compound	theory	remark	result
Mo₂C(010) grown on SnO₂(100)	r2SCAN+rVV10	this method failed a lab check: work of separation	work of separation 3.00 J/m²
P63/mmc V2AlC(0001) on R-3c InF3(0001)	r2SCAN+rVV10	this method failed a lab check: work of separation	work of separation 2.44 J/m²
CaCd₂P₂(10-11) grown on TiS₃(001)	r2SCAN+rVV10	-	work of separation 0.46 J/m²; shortest distance across 2.75 Å; interface dipole -0.79 eV
Fm-3m NaCl(100) on P4/nmm NdOBr(001), fit 2	r2SCAN+rVV10	-	work of separation 0.162 J/m²; shortest distance across 3.47 Å; interface dipole 0.0685 eV